Calculated properties

| Formula | Space group | Functional | Effective static dielectric constant seen by a point charge |
|---|---|---|---|
| CsCuS<sub>4</sub> | P2<sub>1</sub>2<sub>1</sub>2<sub>1</sub>, #19 | DFT-r2SCAN | 6.9 |